First-principles data

[r²SCAN and r²SCAN+rVV10] MgInAlTe4 [I-4]: high-frequency relative permittivity = 7.07, ionic dielectric constant ε_ion = 2.47, real part of the refractive index = 2.66, linear birefringence = 0.019, sub-gap reflectivity R = 0.206, electronic polarisability = 37.5 Å³ per formula unit
[r²SCAN and r²SCAN+rVV10] Cd4Te3Se [P-43m]: high-frequency relative permittivity = 7.32, ionic dielectric constant ε_ion = 3.13, real part of the refractive index = 2.71, linear birefringence = 0.000, sub-gap reflectivity R = 0.212, electronic polarisability = 42.7 Å³ per formula unit